AuK2Rb2Br2Cl (space group P2/m), +1.2% biaxial strain in the (001) plane | BEEF-vdW | energy relative to the unstrained cell 0.561 meV/atom | mean in-plane stress, positive in tension 0.212 GPa
PbGaIO6 (space group P312), -0.5% biaxial strain in the (0001) plane | PBEsol | lowest optical phonon at the zone centre (negative if imaginary) 80.84 cm⁻¹ | mean electronic relative permittivity 4.669 | long-wavelength refractive index (mean over directions) 2.161
Sc2O (space group I4_1/amd) | r2SCAN | volume 15.5 Å³/atom
Cu4SrSbP2 (space group P4/mmm) | r2SCAN | colour CIELAB (L*) 66 | colour CIELAB (a*) 7 | colour CIELAB (b*) 2 | colour CIELAB (C*) 7
cubic RbBH4 (space group F-43m) | revPBE | elastic constant C33 17.7 GPa | elastic constant C44 5.0 GPa | elastic constant C66 5.0 GPa
Ni6Er3Si2 (space group Im-3m) | r2SCAN | mean Bader basin volume (Er) 15.9 Å³ | mean Bader basin volume (Ni) 13.3 Å³ | mean Bader basin volume (Si) 16.3 Å³
InSbSe2 (space group P4/mmm) | GAM (remark: doubtful: the cell is unstable against strain in DFT) | bulk modulus 39 GPa
Rh5RuTi6 (space group Immm) | r2SCAN | states at the Fermi level per eV per atom of its element (Ti 3d) 1.01 | states at the Fermi level per eV per atom of its element (Ru 4d) 0.30 | states at the Fermi level per eV per atom of its element (Rh 4d) 0.54
VNb4Ta5 (space group P4/mmm) | r2SCAN | elastic constant (C11) 254 GPa | elastic constant (C12) 148 GPa | elastic constant (C13) 138 GPa | elastic constant (C33) 265 GPa | elastic constant (C44) 43.8 GPa | elastic constant (C66) 48.1 GPa
FrRbBr2 (space group R-3m) | r²SCAN+rVV10 | nearest neighbours (Rb–Br) 3.45 Å | nearest neighbours (Fr–Br) 3.66 Å
NiGeAs4 (space group P21/c) | r2SCAN | field gradient Vzz (Ni) -1.27 ×10²¹ V/m² | field gradient's asymmetry (Ni) 0.48 | quadrupole coupling size (Ni) 4.98 MHz | highest NQR line (Ni) 2.58 MHz | field gradient Vzz (Ge) -1.23 ×10²¹ V/m² | field gradient's asymmetry (Ge) 0.70
FeCuCa2O3S (space group P4/nmm), neutral oxygen vacancy (V(O)), site 4f at 0.75 0.25 0.29, O-rich | r2SCAN | unrelaxed formation energy 4.98 eV | change of net moment 0.0 μB
AgTi3 (space group P4/nmm) | r2SCAN (remark: metallic, and in good metals electrons carry most of the heat) | bulk over shear modulus 2.83 | longitudinal sound speed 5.21 km/s | transverse sound speed 2.55 km/s | mean sound speed 2.87 km/s | Debye temperature 330 K | minimum lattice thermal conductivity 0.86 W/(m K)
Ni2In-type BaF2 | HSE06+BSE | binding energy of the lowest direct exciton 1.095 eV | reflectance at 589 nm 6.792 % | refractive index at 589 nm 1.705 | refractive index at 193 nm 2.075 | extinction coefficient at 193 nm 0.000; vs lab value: BaF2 (Fm-3m): refractive index 1.48
Fe2Ti5SiC5 (space group P4/mmm), double counting: fixed, bands: pbesol, kelvin: 600 | PBEsol+DMFT at 600 K with a fixed double counting | magnetic ions' share of the states at the poorer edge of the gap by DMFT, taken as 0 if there is no gap or a wide band sets it 0.00 %
BiLaO4 (space group P2_1/c) | r2SCAN | gap slope with pressure 18.3 meV/GPa | calculated gap slope with log volume -2.27 eV | calculated least direct gap slope with log volume -2.24 eV | hydrostatic bulk modulus 124 GPa